First-principles data

r2SCAN run on MgPtO2(OH)2 (C2/m) finished: unit-cell volume (Z = 2) = 152.2 Å³
GFN1-xTB (tight binding) run on Ga3AlNAs3 (P3m1) finished: unit-cell volume = 164.8 Å³, number of atoms in the cell = 8
SevenNet-l3i5 (machine-learned potential) run on Sc4SiO8 (C2/m) finished: unit-cell volume = 303.5 Å³, number of atoms in the cell = 26
r2SCAN run on lithium molybdenum nitride LiMoN2 (R-3m) finished: unit-cell volume (hexagonal axes) = 115.4 Å³, number of atoms in the cell = 12
rev-vdW-DF2 run on tantalum zirconium selenide TaZrSe2 (P63/mmc) finished: unit-cell volume = 173.3 Å³, number of formula units Z = 2
PBEsol run on vanadium nickel silicide VNi4Si5 (P3m1) finished: unit-cell volume (Z = 1) = 129.1 Å³
Tersoff (force field) run on ordered Ge0.75Si0.25 (P-3m1) finished: unit-cell volume (8 atoms) = 175.5 Å³
HSE06 run on SrLu2O4 (P2/m) finished: unit-cell volume (Z = 1) = 113.5 Å³, volume per atom = 16.22 Å³
r2SCAN run on Rh-Pd-Ga compound RhPdGa (I4mm) finished: unit-cell volume = 84.72 Å³, number of formula units Z = 2
r²SCAN+rVV10 run on Rb7Na3Er4(IO3)F21 (R3m) finished: unit-cell volume (hexagonal axes) = 1984 Å³, number of atoms in the cell = 117
PBEsol run on Sr-Mg-Pt-In compound SrMg2PtIn (I4mm) finished: unit-cell volume (10 atoms) = 242.1 Å³
r²SCAN+D4 run on wurtzite InN finished: unit-cell volume = 61.85 Å³, number of atoms in the cell = 4
PET-OMAD-S (machine-learned potential) run on La2AuAgAl6 (P4mm) finished: unit-cell volume (10 atoms) = 204.0 Å³
r2SCAN run on ThOS (P4/nmm) finished: unit-cell volume (6 atoms) = 107.1 Å³
r2SCAN run on Nb3C (P6322) finished: unit-cell volume (Z = 2) = 123.5 Å³
r²SCAN+rVV10 run on Bi2NbO4Cl3 (P21/m) finished: unit-cell volume (Z = 2) = 372.2 Å³
HSE06 run on rubidium lanthanum silver iodide Rb2LaAgI6 (P-3m1) finished: unit-cell volume (10 atoms) = 460.1 Å³
r2SCAN run on CoAg3C6N6 (P-31m) (remark: doubtful: two programs disagree under PBEsol) finished: unit-cell volume (16 atoms) = 280.4 Å³
r2SCAN run on Cs3CuGe4 (Pmmn) finished: unit-cell volume = 570.2 Å³, number of atoms in the cell = 16, volume per atom = 35.64 Å³
PET-OMat-S (machine-learned potential) run on yttrium cobalt germanide YCo2Ge2 (I4/mmm) finished: unit-cell volume = 158.7 Å³, number of atoms in the cell = 10, volume per atom = 15.87 Å³
LDA run on inverse spinel CuFe2O4 (Imma) finished: unit-cell volume (Z = 4) = 260.4 Å³, volume per atom = 9.300 Å³
PBEsol run on scandium gallium aluminum nitride Sc3GaAlN5 (Cm) finished: unit-cell volume = 206.7 Å³, number of formula units Z = 2
HSE12s run on Mg-Sc-Au-Zn compound Mg2Sc2Au3Zn (P-4m2) finished: unit-cell volume = 147.8 Å³, number of formula units Z = 1
PET-OMat-S (machine-learned potential) run on alpha-quartz SiO2 (P3121) finished: unit-cell volume = 119.6 Å³, number of formula units Z = 3